DFT results

Calculations on IrAsSe in Pca21 with r²SCAN yield an elastic constant C44 of 91.7 GPa, an elastic constant C55 of 91.4 GPa and an elastic constant C66 of 92.1 GPa.
Calculations on CaSnSeS in Pmm2 with r2SCAN+rVV10 yield an elastic constant C11 of 96.1 GPa, an elastic constant C12 of 15.0 GPa, an elastic constant C13 of 42.5 GPa, an elastic constant C22 of 135 GPa, an elastic constant C23 of 10.7 GPa and an elastic constant C33 of 76.4 GPa.